When iron(110) (Im-3m) on a cadmium sulfide (110) (F-43m) substrate is calculated with r²SCAN+rVV10 with HSE06 band edges (remark: this method failed a lab check: a barrier's change between two metals on one substrate), the electron barrier is -0.217 eV and the hole barrier is 2.33 eV.
We ran r²SCAN+U on orthorhombic Sr$_{3}$Mn$_{2}$AmO$_{8}$ in Amm2, #38 and found that its calculated band gap is 0.0 eV.
When amorphous Zr35Ta28Nb27Ge10 oxide is calculated with r²SCAN+rVV10 (remark: a learned potential made the glass), the Cahill-Pohl minimum thermal conductivity at 300 K is 0.89 W/(m K), the Cahill-Pohl minimum thermal conductivity at high temperature is 0.99 W/(m K), the longitudinal speed of sound is 4.86 km/s and the transverse speed of sound is 2.58 km/s.
When K3RhO3 in P-1 is calculated with r²SCAN shifted to the HSE06 gap, the calculated onset above band gap is 0.08 eV, the onset of direct absorption at 10 per μm is 4.16 eV, the direct absorption at 589 nm is 0.00 per μm and the efficiency of an ideal solar cell 0.5 μm thick by direct absorption is 7.9 %.
We ran r²SCAN+D3(BJ) on monoclinic C$_{26}$H$_{20}$N$_{2}$O$_{4}$Se$_{4}$ in C2/c, #15 and found that its energy of formation is -0.1 eV/atom.
When trigonal RhPtSb$_{2}$ in P-3m1, #164 is calculated with DFT (r2SCAN), the electrons per atom (filled shells, Sb 5p) is 3.2 and the band centre from the Fermi level (filled shells, Sb 5p) is -4.21 eV.
When crystalline Cr$_{3}$Au/a-ZrO$_{2}$ is calculated with r²SCAN with HSE06 band edges (remark: a learned potential made the glass; doubtful), the hole barrier is 3.763 eV.
When TiNbMnRu in P4mm is calculated with DFT (r2SCAN), the states at the Fermi level is 0.25 per eV per atom.